DFT results

1. rubidium lithium aluminum fluoride Rb2LiAlF6 (No. 225): PET-MAD-S 1.6 (machine-learned potential) unit-cell volume 527.3 Å³, number of atoms in the cell 40
2. Mo-Cu-Al compound MoCuAl (No. 129): DFT (PBEsol) unit-cell volume (Z = 2) 83.10 Å³, volume per atom 13.85 Å³
3. Cu-Pd-Au-In compound CuPd5Au6In4 (No. 69): PET-OMAD-S (machine-learned potential) unit-cell volume 1052 Å³, number of formula units Z 4, volume per atom 16.44 Å³
4. ordered SnSe0.5Te0.5 (No. 166): PET-OMat-S (machine-learned potential) unit-cell volume (hexagonal axes) 362.2 Å³, number of atoms in the cell 12